Simulation summary

LiV2O5 (P1) by r2SCAN+U -> mass density 3.40 g/cm3, decomposition energy (negative if stable) 15 meV per atom
orthorhombic molybdenum rhenium aluminum boride MoRe$_3$Al$_2$B$_4$ (Amm2) by DFT-HSE06 -> total magnetic moment per atom 0.0 μB/atom
trigonal iron hafnium nitride Fe$_4$HfN$_5$ (P3m1) by DFT-r2SCAN -> total magnetic moment per atom 0.0 μB/atom
monoclinic Pb$_2$P$_2$Se$_6$ (P2$_1$/c) by r2SCAN+rVV10 -> mass density 6.06 g/cm3, cohesive energy (E$_{coh}$) 3.37 eV atom⁻¹; vs experiment: density 6.14 g/cm³
tetragonal VZrCSi (P4/mmm), constrained to the HfZrCSi lattice by DFT-PBEsol -> total magnetic moment per atom 0.0 μB/atom
tetragonal InAl$_2$AsSb$_2$ (I$\bar{4}$m2) by DFT-PBEsol -> elastic stiffness constant C$_{13}$ 41.95 GPa, elastic stiffness constant C$_{33}$ 76.41 GPa, elastic stiffness constant C$_{44}$ 34.47 GPa, Voigt-Reuss-Hill Poisson ratio ν$_{VRH}$ 0.285, estimated Vickers hardness (empirical correlation) 4.142 GPa, longitudinal wave velocity of the polycrystalline aggregate 4.400 km/s
BiCu3I6 (P-31m) by DFT-HSE06 -> calculated direct gap E$_g$^dir 2.25 eV
hexagonal tin antimonide SnSb (P6/mmm), at 3 GPa by PET-OMat-S (machine-learned potential) -> frequency of the lowest Γ-point optical mode (negative values denote imaginary frequencies) 34.80 cm-1
hexagonal sodium zinc phosphide NaZnP (P$\bar{6}$2m) by LAK -> mean atomic volume 18 Å3/atom
A15 Nb$_3$In by AM05 -> density of electronic states g(E) within roughly 0.4 eV on either side of the Fermi level 1.358 states/eV per atom
Cs2MnBr5 (P4/mmm), transition: Néel by r2SCAN linear response -> Weiss temperature from linear-response exchange parameters -192 K, spin-wave bandwidth (linear response) 26 meV, magnon velocity from linear response 21.1 km/s
orthorhombic indium gallium aluminum antimonide InGaAlSb$_3$ (Imm2) by DFT-PBE -> mean atomic volume 32 Å3/atom
tetragonal platinum sulfide PtS (P4$_2$/mmc), at 3 GPa by HSEsol -> calculated electronic band gap 1.6 eV; vs experiment: PtS (P42/mmc) at ambient pressure: optical gap 0.8 eV (298 K)
orthorhombic intermetallic CaPtZn (Pnma) by DFT-r2SCAN -> mean atomic volume 20 Å3/atom
tetragonal sodium manganese aluminum telluride NaMn$_2$AlTe$_4$ (I$\bar{4}$2m) by r2SCAN+rVV10 -> largest atomic magnetic moment 4.36 μB, J$_s$ 0.00 T, E(lowest non-FM order) − E(FM) -57.7 meV per magnetic atom
rhombohedral VWCS (R3m) by DFT-r2SCAN -> mean atomic volume 12 Å3/atom